Q: What does HSE06+D3 give for Br2Sn (Pnma)?
A: The ω_max(Γ) in HSE06 without LO-TO splitting is 179 cm^-1, the HSE06 Raman efficiency of the most intense line above 50 cm⁻¹ is 1971.2 10⁻⁹ per cm and steradian, the fraction of the total integrated Raman intensity in the strongest peak (HSE06) is 32 %, the sum of HSE06 scattering efficiencies of all Raman peaks above 50 cm⁻¹ excluding longitudinal optical phonons is 6078.0 10⁻⁹ per cm and steradian and the frequency of the highest-intensity Raman-active mode at the HSE06 level is 143 cm^-1.